- Y3ZrIr8 (R3m, rhombohedral): r2SCAN meta-GGA ε2 at 3 eV excluding the intraband (Drude) term 14, ε2 at 5 eV excluding the intraband (Drude) term 7.6
- Y2Al (P63/mmc): r2SCAN meta-GGA ε2 at 3 eV excluding the intraband (Drude) term 13, ε2 at 5 eV excluding the intraband (Drude) term 5.5
- Nb3CSb (Cmcm, orthorhombic): r2SCAN meta-GGA ε2 at 3 eV excluding the intraband (Drude) term 15, ε2 at 5 eV excluding the intraband (Drude) term 12
- IrPd2Al4 (Cmmm, orthorhombic): r2SCAN meta-GGA ε2 at 0.5 eV excluding the intraband (Drude) term 56, ε2 at 0.75 eV excluding the intraband (Drude) term 35, ε2 at 1 eV excluding the intraband (Drude) term 23, ε2 at 1.25 eV excluding the intraband (Drude) term 19, ε2 at 1.5 eV excluding the intraband (Drude) term 15, ε2 at 2 eV excluding the intraband (Drude) term 14
- Sc2TiCu (P4/mmm, tetragonal): r2SCAN meta-GGA ε2 at 0.5 eV excluding the intraband (Drude) term 56, ε2 at 0.75 eV excluding the intraband (Drude) term 31, ε2 at 1 eV excluding the intraband (Drude) term 39, ε2 at 1.25 eV excluding the intraband (Drude) term 38, ε2 at 1.5 eV excluding the intraband (Drude) term 22, ε2 at 2 eV excluding the intraband (Drude) term 18
- Sc2Ru3Cu (R-3m, rhombohedral): r2SCAN meta-GGA ε2 at 0.5 eV excluding the intraband (Drude) term 70, ε2 at 0.75 eV excluding the intraband (Drude) term 64, ε2 at 1 eV excluding the intraband (Drude) term 53, ε2 at 1.25 eV excluding the intraband (Drude) term 49, ε2 at 1.5 eV excluding the intraband (Drude) term 48, ε2 at 2 eV excluding the intraband (Drude) term 30
- Ag3Au8In2 (Cmmm): r2SCAN meta-GGA ε2 at 3 eV excluding the intraband (Drude) term 5.9, ε2 at 5 eV excluding the intraband (Drude) term 4.1
- HfTiMoCu (F-43m, cubic): r2SCAN meta-GGA ε2 at 3 eV excluding the intraband (Drude) term 20, ε2 at 5 eV excluding the intraband (Drude) term 8.5